Simulation summary

| formula | space group | theory | result |
|---|---|---|---|
| SrZn4 | Cmcm | DFT-r2SCAN | nearest neighbours (Zn–Zn) 2.55 Å; nearest neighbours (Sr–Zn) 3.28 Å |
| Ba2CuAlF9 | P21 | r2SCAN+U | nearest neighbours (Al–F) 1.75 Å; nearest neighbours (Cu–F) 1.85 Å; nearest neighbours (Ba–F) 2.61 Å |
| Mn2Rh3Pt3 | Pmmm | DFT-r2SCAN | nearest neighbours (Rh–Pt) 2.70 Å; nearest neighbours (Mn–Rh) 2.71 Å |
| monoclinic NbNpBa₂O₆ | C2/m, no. 12 | DFT-r2SCAN | nearest neighbours (Nb–O) 2.01 Å; nearest neighbours (Np–O) 2.31 Å; nearest neighbours (Ba–O) 2.76 Å |
| orthorhombic SbF₃ | Pnma, no. 62 | r2SCAN+rVV10 | nearest neighbours (Sb–F) 1.98 Å |
| PbNi2ScO6 | R3 | r2SCAN+U | nearest neighbours (Ni–O) 2.00 Å; nearest neighbours (Sc–O) 2.07 Å; nearest neighbours (Pb–O) 2.13 Å |
| cubic SnMnCs₂Cl₆ | Fm3̄m, no. 225 | r2SCAN+U+rVV10 | nearest neighbours (Mn–Cl) 2.52 Å; nearest neighbours (Sn–Cl) 2.78 Å; nearest neighbours (Cs–Cl) 3.75 Å |
| LaY2Ni | P4/mmm | DFT-r2SCAN | nearest neighbours (Y–Ni) 2.92 Å; nearest neighbours (La–La) 3.45 Å |
| cubic PuAgFr₂Br₆ | Fm3̄m, no. 225 | r2SCAN+rVV10 | nearest neighbours (Ag–Br) 2.81 Å; nearest neighbours (Pu–Br) 2.85 Å; nearest neighbours (Fr–Br) 4.00 Å |
| monoclinic LaTlCs₂F₆ | P2₁/c, no. 14 | DFT-r2SCAN | nearest neighbours (La–F) 2.33 Å; nearest neighbours (Tl–F) 2.73 Å; nearest neighbours (Cs–F) 2.99 Å |
| orthorhombic ZnFeMn₂ | Pmm2, no. 25 | DFT-r2SCAN | nearest neighbours (Fe–Zn) 2.55 Å; nearest neighbours (Mn–Mn) 2.59 Å |
| monoclinic InTiHf₄ | C2/m, no. 12 | DFT-r2SCAN | nearest neighbours (Hf–Hf) 3.04 Å; nearest neighbours (Hf–In) 3.08 Å; nearest neighbours (Hf–Ti) 3.08 Å |
| cubic ordered Mg₀.₇₅Hg₀.₂₅Te | P4̄3m, no. 215 | r2SCAN+rVV10 | nearest neighbours (Mg–Te) 2.78 Å; nearest neighbours (Hg–Te) 2.84 Å |
| rhombohedral Ti₃NiS₆ | R3̄, no. 148 | DFT-r2SCAN | nearest neighbours (Ni–S) 2.40 Å; nearest neighbours (Ti–S) 2.41 Å |
| orthorhombic CoVSc | Imma, no. 74 | DFT-r2SCAN | nearest neighbours (V–Co) 2.47 Å; nearest neighbours (Sc–Co) 2.80 Å |
| orthorhombic In₄Pd₂YCa | Amm2, no. 38 | DFT-r2SCAN | nearest neighbours (Pd–In) 2.76 Å; nearest neighbours (Ca–Pd) 2.96 Å; nearest neighbours (Y–Pd) 2.97 Å |